DFT results

crystal & symmetry & method & remark & result \\
\hline
Gd3InN & Pm-3m, #221 & r2SCAN & - & net moment 21.93 μB/formula unit \\
PdIn2Se4 & P-3m1, #164 & r²SCAN+rVV10 & - & total spin moment per formula unit 0.00 μB \\
NiSn & P6_3/mmc, #194 & r2SCAN & - & magnetic moment 0.00 μB/formula unit \\
NiFe & R-3m & PBEsol & - & total magnetic moment 3.22 μB per formula unit \\
CoNi4Si & Amm2, #38 & r2SCAN & - & magnetic moment 3.15 μB/formula unit \\
Mg3Gd & Fm-3m, #225 & optB86b-vdW+U+SOC & not the ground state & net moment 7.35 μB/formula unit \\
BeGa2SiN4 & I-4, #82 & r2SCAN & - & total magnetic moment 0.00 μB per formula unit \\
tetragonal Heusler Rh2FeSn & - & vdW-DF3-opt2 & - & magnetic moment per formula unit 3.8 μB \\